First-principles data

| formula | symmetry | functional | remark | result |
|---|---|---|---|---|
| 1L-GeSe/Bi(0001) | - | r2SCAN+rVV10 with HSE06 band edges | this method failed a lab check: a barrier's change between two contacts, against spectra | n-type Schottky barrier height 0.986 eV; p-type Schottky barrier height 0.884 eV |
| BaInN | C2/m | r2SCAN+rVV10 | - | dNN(N–N) 1.22 angstrom; nearest-neighbour bond length d(Ba–N) 2.72 angstrom; dNN(In–In) 2.75 angstrom |
| amorphous SiO$_{2}$-La$_{2}$O$_{3}$-HfO$_{2}$ (23.5 mol% HfO$_{2}$ and 17.6 mol% La$_{2}$O$_{3}$, balance SiO$_{2}$) | - | r2SCAN+rVV10 | a learned potential made the glass | ρ 5.00 g/cm^3 |
| gamma-eucryptite (LiAlSiO4) | - | r2SCAN | - | max. EO coefficient rij 0.37 pm/V; maximum electro-optic figure of merit n³r 1.43 pm/V; max. EO figure of merit n³r/εr (εr parallel to the field) 0.26 pm/V |